{"compound": "NiCo3Se4", "space_group": "P-43m", "method": "DFT (r2SCAN)", "free-carrier plasma frequency [eV]": 0.79, "RMS Fermi velocity [×10⁵ m/s]": 1.28, "λ × ρ0 [×10⁻¹⁶ Ω m²]": 105}
{"compound": "tantalum rhodium germanide TaRhGe", "space_group": "Pnma", "method": "DFT (r2SCAN)", "mass per unit volume [g/cc]": 12.95, "energy above the lowest-energy combination of other phases [meV/atom]": 31, "crystal binding energy relative to isolated atoms [eV per atom]": 6.32, "DOS at EF [per eV per atom]": 0.17}
{"compound": "Lu-Ni-Sn compound LuNi₄Sn", "space_group": "F4̄3m", "method": "PET-OMat-S (machine-learned potential)", "formation energy [eV per atom]": -0.42}
{"compound": "Sc-Co-Cu compound Sc₆Co₂Cu", "space_group": "Immm", "method": "DFT (r2SCAN)", "density of states at the Fermi energy [per eV per atom]": 0.98}
{"compound": "lanthanum silver gallium oxide La₄AgGaO", "space_group": "Cmcm", "method": "DFT (r2SCAN)", "mean atoms-in-molecules (AIM) charge on La [e]": 1.28, "mean atoms-in-molecules (AIM) charge on Ag [e]": -1.79, "mean atoms-in-molecules (AIM) charge on Ga [e]": -1.89, "mean atoms-in-molecules (AIM) charge on O [e]": -1.46}
{"compound": "ZnTe(110) [F4̄3m] on top of Bi₂O₂Se(103) [I4/mmm]", "method": "r2SCAN+rVV10 with HSE06 band edges", "hole barrier from ZnTe into Bi₂O₂Se [eV]": 0.928, "electron barrier from Bi₂O₂Se into ZnTe [eV]": 2.01}
{"compound": "Pt₃S₂Se₂Te₂", "space_group": "P3m1", "system": "-1.5% uniaxial strain along [11-20]", "method": "DFT-LDA", "density of states within about 0.2 eV of the Fermi energy [states/eV per atom]": 0.229}
{"compound": "Tl₂USe₂S₂", "space_group": "Immm", "method": "r2SCAN+rVV10", "number of electrons in occupied 4p states per Se atom": 4.3, "centroid of the occupied Se 4p PDOS (E_VBM = 0) [eV]": -1.82, "number of electrons in occupied 3p states per S atom": 4.2, "centroid of the occupied S 3p PDOS (E_VBM = 0) [eV]": -2.71}